- LiZnTi4O8 in F-43m: r²SCAN volume of the conventional unit cell 596.4 Å³, number of atoms in the cell 56, volume per atom 10.65 Å³
- W7Tc2Si in P4/mmm: r²SCAN cell volume V 151.7 Å³, number of formula units Z 1
- terbium ruthenium germanide Tb2RuGe2 in C2/m: GGA-PBE unit cell volume (20 atoms) 420.6 Å³, volume per atom 21.03 Å³
- scandium indium aluminum nitride Sc2InAlN4 in Cmmm: GGA-PBEsol volume of the conventional unit cell 173.2 Å³, number of atoms in the cell 16
- rock-salt strontium monosulfide: PET-MAD-S 1.6 (machine-learned potential) conventional cell volume 221.2 Å³, number of atoms in the cell 8
- CsAgH3 in I4/mmm: BEEF-vdW unit-cell volume (Z = 4) 419.9 Å³, volume per atom 21.00 Å³
- scandium tin selenide Sc4SnSe3 in Cmmm: PET-MAD-S 1.6 (machine-learned potential) volume of the conventional unit cell (16 atoms) 349.0 Å³
- MgLaNO in Pmc21: GGA-PBEsol volume of the conventional unit cell 128.8 Å³, number of atoms in the cell 8, volume per atom 16.10 Å³
- yttrium iridium oxide Y6Ir2O in C2/m: r²SCAN unit cell volume 425.9 Å³, number of formula units Z 2, volume per atom 23.66 Å³
- hafnium titanium sulfide Hf5TiS6 in P-62m: r²SCAN unit cell volume 201.5 Å³, number of atoms in the cell 12
- Heusler Cu2ZrAl: r²SCAN unit-cell volume (Z = 4) 238.7 Å³
- Fe-Co-Pd-Cu compound Fe3CoPdCu in P3m1: r²SCAN volume of the conventional unit cell (6 atoms) 73.66 Å³
- Ta-Co-Ru compound TaCo2Ru in P4/mmm: r²SCAN unit-cell volume (4 atoms) 50.70 Å³, volume per atom 12.67 Å³
- Ba-Ag-Bi compound BaAg2Bi2 in P4/nmm: r²SCAN unit cell volume (Z = 2) 294.3 Å³
- Ga-Sn compound GaSn3 in Fm-3m: PET-OMat-S (machine-learned potential) volume of the conventional unit cell (Z = 4) 415.5 Å³
- NiIrIn2 in P4/mmm: r²SCAN unit cell volume 63.84 Å³, number of atoms in the cell 4
- magnesium cadmium oxide Mg2CdO3 in Immm: MACE-MPA-0 (machine-learned potential) volume of the conventional unit cell (Z = 2) 133.0 Å³
- ordered GeS0.5Te0.5 in Cm: GGA-PBE unit cell volume 201.0 Å³, number of atoms in the cell 8, volume per atom 25.12 Å³
- pyrochlore Lu2V2O7: GGA-PBEsol unit-cell volume 962.3 Å³, number of atoms in the cell 88
- sodium zinc tin phosphide Na2Zn3SnP4 in Cm: r²SCAN+rVV10 cell volume V 403.8 Å³, number of formula units Z 2
- ErAuSn in F-43m: GGA-PBE unit cell volume (Z = 4) 311.3 Å³, volume per atom 25.94 Å³
- Cu2MgSiTeSe3 in Cm: r²SCAN unit-cell volume 372.8 Å³, number of formula units Z 2, volume per atom 23.30 Å³
- AlBAs2 in R3m: MACE-MPA-0 (machine-learned potential) cell volume (hexagonal axes) 227.3 Å³, number of formula units Z 3
- MgSn(BO3)2 in R-3: GGA-PBE volume of the unit cell (hexagonal axes, Z = 3) 298.5 Å³
- sodium indium gallium sulfide Na2InGaS4 in I-4: GGA-PBEsol unit cell volume 389.0 Å³, number of atoms in the cell 16
- lutetium ruthenium boride LuRu3B2 in P6/mmm: r²SCAN unit cell volume (6 atoms) 77.22 Å³, volume per atom 12.87 Å³
- half-Heusler HfNiSn in F-43m: GGA-PBEsol unit cell volume 219.7 Å³, number of atoms in the cell 12
- hafnium zirconium titanium silicide HfZrTi2Si4 in Pm: PET-OMAD-S (machine-learned potential) unit cell volume 126.6 Å³, number of formula units Z 1, volume per atom 15.83 Å³
- In3BAs4 in Imm2: r²SCAN unit cell volume 409.4 Å³, number of formula units Z 2
- Al2Si2O7 in Fd-3m: rSCAN conventional cell volume (Z = 8) 722.4 Å³, volume per atom 8.209 Å³
- Ba2Ca2LiMg3Zn4 in Pm: GGA-PBE unit cell volume (Z = 1) 316.2 Å³
- CaClI in C2/m: r²SCAN+rVV10 unit cell volume 411.5 Å³, number of formula units Z 4, volume per atom 34.29 Å³